DFT results

1. NaGeSbO$_5$ (C2/c): DFT (r2SCAN) dimensionless Fröhlich coupling strength for electrons 1.91, binding energy of the electron polaron 117 meV, polaron mass for electrons 0.54 m0, Fröhlich electron-phonon coupling parameter for holes 5.29, binding energy E$_{pol}$ of a hole polaron 342 meV, mean energy of the longitudinal polar phonons 60 meV
2. Ir$_2$HfSi$_2$ (P4/nmm): DFT (r2SCAN) avg. Bader charge (Hf) 1.87 e, avg. Bader charge (Ir) -2.36 e, avg. Bader charge (Si) 1.42 e
3. delafossite AgLuO$_2$: DFT (r2SCAN) crystal density 8.38 g/cm^3, energy relative to competing phases -4 meV per atom, cohesive energy E$_c$ 5.69 eV atom⁻¹
4. La15GdO24 (C2), (21-1) surface, ending in O over 2 O, from the bulk band edges: DFT (r2SCAN) surface ionization energy 5.3 eV
5. W$_2$CuSrO$_8$ (P$\bar{1}$): hybrid DFT (HSE06) computed band gap 3.6 eV
6. PdHf2O5 (P2/m): DFT (r2SCAN) magnetic moment 0.0 μ_B/atom
7. IrY$_5$Se$_4$ (I4/mmm): hybrid DFT (HSE06) computed E$_{gap}$ with SO coupling 0.00 eV
8. NbMn$_3$O$_8$ (Cc): r2SCAN+U spacing between the uppermost valence band and the next one of like spin 0.03 eV
9. AlGaN (12.5% Al)/InAlN (25% In) heterostructure (substrate: GaN(0001)): HSE06 + SOC computed band gap E$_g$ of Al$_{0.125}$Ga$_{0.875}$N 3.466 eV, computed band gap E$_g$ of In$_{0.25}$Al$_{0.75}$N 3.569 eV
10. C$_8$H$_{16}$Br$_4$S$_2$Te (P2$_1$/c): r2SCAN+rVV10 electron DOS effective mass 8.4 m0, effective density of states in the conduction band at 300 K 6.1e+20 cm⁻³, energy separation to the next conduction band 0.00 eV, m$_h$ 4.3 m0, density of states effective mass of holes 6.2 m0, effective DOS N$_v$ (T = 300 K) 3.9e+20 cm⁻³
11. Ba2Mg(BO3)2 (R-3m), at 600 K: DFT (r2SCAN) phonon thermal conductivity along the a axis 1.9 W m⁻¹ K⁻¹, b-axis lattice thermal conductivity 1.9 W m⁻¹ K⁻¹, κ$_L$ along c 1.1 W m⁻¹ K⁻¹
12. Ga_Si at the graded SiO$_2$/Si(110) interface, 1.59×10¹⁴ atoms/cm²: hybrid DFT (HSE06) (remark: includes band bending; an idealized interface; this method failed its lab check) upward shift of the SiO$_2$ band edges relative to silicon caused by the dopant 0.26 eV
13. CuCrF5 (C2/c): r2SCAN+U volume per atom 12 Å^3/atom
14. HfY$_5$N$_6$ (C2/m): DFT (r2SCAN) intraband plasma frequency 3.85 eV, rms electron group velocity at E$_F$ 7.92 ×10⁵ m/s, ρ$_{0λ}$ product 26.6 ×10⁻¹⁶ Ω m², smallest principal plasma frequency 3.63 eV, ω$_p$,max 4.18 eV, product of bulk resistivity and mean free path (ρ$_{0λ}$) along the optimal axis 23.0 ×10⁻¹⁶ Ω m²
15. AlCuTe$_2$ (I$\bar{4}$2d), Cu$_{\mathrm{i}}$ center: r2SCAN+rVV10 with HSE06 band edges number of unpaired electrons (q = +1) 0.00, number of unpaired electrons (q = 0) 1, number of unpaired electrons (q = -1) 0.00
16. ZnS, Ti migration by the interstitial mechanism, zinc-blende, charge +2, unpaired electrons: 2: RPA+ on r2SCAN's orbitals (remark: this method missed its lab check) three-dimensional diffusion barrier 1.26 eV
17. Rb$_3$VO$_8$C (Cm): DFT (r2SCAN) b-axis electron effective mass 12 m0, m$_e$* at 13° from c 12 m0, effective electron mass at 13° to the a* axis 19 m0
18. P42/nmc HfO2(001) on Cmcm AgCuS(010): r2SCAN+rVV10 work of interfacial separation 0.56 J/m2, shortest film–substrate distance 2.37 angstrom, dipole potential step across the interface 0.10 eV
19. Sn$_4$Nb$_6$Hf$_4$MgC$_8$ (P2/m): DFT (r2SCAN) E$_f$ -0.7 eV atom⁻¹
20. HfZr3O8 (Cm), neutral Zr vacancy (site 1 of 3), 36-atom cell: DFT-LDA computed widest band gap in the vicinity of the Fermi level 3.593 eV, computed HOMO-LUMO gap 0.000 eV
21. O1-NiO$_2$ (P$\bar{3}$m1), excess electron self-trapped as a small polaron: r2SCAN+rVV10 (remark: no self-trapped carrier was found) self-trapping energy 0.00 eV
22. hexagonal ZnO (11$\bar{2}$0) on top of cubic FeS$_2$ (100): r2SCAN+rVV10 with HSE06 band edges valence-band edge of ZnO above that of FeS$_2$ -0.87 eV, conduction-band edge of ZnO above that of FeS$_2$ -0.58 eV
23. Sn$_2$GeSi (P3m1), (11$\bar{2}$0) plane strained biaxially by +1.5%, remaining dimensions unchanged: DFT (r2SCAN) average DOS within approximately ±0.2 eV of the Fermi level 0.207 states/eV per atom, Fermi velocity averaged over the Fermi surface 4.437 10⁵ m/s, strain energy 4.763 meV per atom, average in-plane stress (tensile positive) 1.903 GPa
24. Bi$_2$PtPd$_4$ (C2/m): DFT (r2SCAN) shear modulus 28.9 GPa, E 80.6 GPa, Poisson's ratio 0.39, crystal density 13.1 g/cm^3, bulk modulus −V(∂P/∂V) 127 GPa, universal anisotropy index A^U 1.3